Computed values

triclinic C20H13Br2Sb (P-1, no. 2) by r²SCAN+D3(BJ) → unit cell volume (72 atoms) 850.3 Å³
orthorhombic In2PbCl4 (Pbam, no. 55) by r²SCAN+rVV10 → unit cell volume 440.2 Å³, number of atoms in the cell 14
rhombohedral AlInAsSb (R3m, no. 160) by LDA → unit cell volume (hexagonal axes, 12 atoms) 334.7 Å³
Cu3Ni (I4/mmm) by LDA → unit cell volume (Z = 2) 85.11 Å³
rhombohedral Ga4TeSe2S (R3m, no. 160) by LDA → unit cell volume (hexagonal axes) 584.6 Å³, number of formula units Z 3
cubic GaSc3N (Pm-3m, no. 221) by r2SCAN → unit cell volume (5 atoms) 83.40 Å³, volume per atom 16.68 Å³
monoclinic BiNbLu2O8 (C2, no. 5) by r2SCAN → unit cell volume (Z = 2) 294.7 Å³
monoclinic Sn4Pb6Se4TeS5 (Pm, no. 6) by r2SCAN → unit cell volume 563.9 Å³, number of formula units Z 1
trigonal magnesium indium sulfide (MgIn2S4) (P3m1, no. 156) by r2SCAN → unit cell volume (Z = 2) 340.2 Å³
CaAl2S4 (Pnma) by r2SCAN → unit cell volume (Z = 4) 603.7 Å³
tetragonal FeKP (P4/nmm, no. 129) by r2SCAN → unit cell volume (6 atoms) 161.8 Å³
tetragonal calcium titanate (I4/mcm, no. 140) by rigid-ion Morse (force field) → unit cell volume 225.7 Å³, number of atoms in the cell 20
rhombohedral In6Cu7AcO14 (R-3, no. 148) by HSE06 → unit cell volume (hexagonal axes, Z = 3) 1215 Å³
tetragonal AuH4WNTe4 (I-4, no. 82) by r²SCAN+D3(BJ) → unit cell volume 466.8 Å³, number of formula units Z 2
K2NpI4Cl2 (C2/m) by r²SCAN+rVV10 → unit cell volume 687.1 Å³, number of atoms in the cell 18
YNiZn (P63/mmc) by r2SCAN → unit cell volume (6 atoms) 110.0 Å³
copper(I) bromide-V by PET-OMAD-S (machine-learned potential) → unit cell volume (16 atoms) 309.8 Å³
monoclinic Bi3Au2 (P2_1/m, no. 11) by r²SCAN+rVV10 → unit cell volume (Z = 2) 277.9 Å³
rhombohedral InZr2N (R-3m, no. 166) by PET-OMAD-S (machine-learned potential) → unit cell volume (hexagonal axes) 204.8 Å³, number of formula units Z 3
trigonal Zn4SeTe3 (P3m1, no. 156) by SevenNet-l3i5 (machine-learned potential) → unit cell volume (8 atoms) 225.5 Å³, volume per atom 28.18 Å³
cubic strontium nitrate (Sr(NO3)2) (Pa-3, no. 205) by r2SCAN → unit cell volume 468.7 Å³, number of atoms in the cell 36
tetragonal AlMn2 (I4/mmm, no. 139) by r2SCAN → unit cell volume (Z = 2) 81.06 Å³, volume per atom 13.51 Å³
monoclinic Sc2SrBaTe6 (Cm, no. 8) by r2SCAN → unit cell volume 757.5 Å³, number of formula units Z 2, volume per atom 37.87 Å³
CdZn4O5 (I-4m2) by HSE06+D3 → unit cell volume (20 atoms) 248.2 Å³
LaAlS3 (R-3c) by WC → unit cell volume (hexagonal axes) 609.7 Å³, number of atoms in the cell 30, volume per atom 20.32 Å³
monoclinic PtTaTe4 (P2/m, no. 10) by PBE+D3(BJ) → unit cell volume 156.1 Å³, number of formula units Z 1, volume per atom 26.01 Å³
trigonal ScGe2InTe5 (P3m1, no. 156) by optPBE-vdW → unit cell volume 273.2 Å³, number of atoms in the cell 9
monoclinic Ge3SiO8 (P2/m, no. 10) by PBEsol → unit cell volume (12 atoms) 109.1 Å³, volume per atom 9.093 Å³
rhombohedral thallium indium diselenide (TlInSe2) (R-3m, no. 166) by HSE06+D3 → unit cell volume (hexagonal axes) 308.8 Å³, number of atoms in the cell 12
trigonal CuYTe2 (P3m1, no. 156) by r²SCAN+rVV10 → unit cell volume (Z = 1) 111.0 Å³
hexagonal neptunium tribromide (NpBr3) (P6_3/m, no. 176) by HSE06 → unit cell volume (Z = 2) 243.9 Å³, volume per atom 30.49 Å³
Li2CaPH (Cmcm) by SevenNet-0 (machine-learned potential) → unit cell volume 310.4 Å³, number of formula units Z 4